* BaPt2P3 in P21/c, holes: HSE06 + SOC thermopower S with 1e+18 carriers/cm³ at 600 K 298 μV/K, thermopower S with 1e+19 carriers/cm³ at 600 K 374 μV/K, thermopower S with 1e+20 carriers/cm³ at 600 K 218 μV/K, thermopower S with 1e+21 carriers/cm³ at 600 K 91 μV/K
* InAsTe3 in P21/m, holes: r2SCAN + SOC (remark: The undoped crystal's own electrons and holes change the coefficient by 10 μV/K or more up to 10²⁰ per cm³ at 300 K, up to 10²¹ at 600 K and up to 10²¹ at 900 K, and the second set's often at heavier doping and lower temperature too. Those values, of which some even have their sign reversed, hang on the overlap, and on giving electrons and holes the same relaxation time. r2SCAN can close a real gap. HSE06 gives these bands a gap of 0.09 eV) thermopower S with 1e+18 carriers/cm³ at 600 K -30 μV/K, thermopower S with 1e+19 carriers/cm³ at 600 K -20 μV/K, thermopower S with 1e+20 carriers/cm³ at 600 K 63 μV/K, thermopower S with 1e+21 carriers/cm³ at 600 K 110 μV/K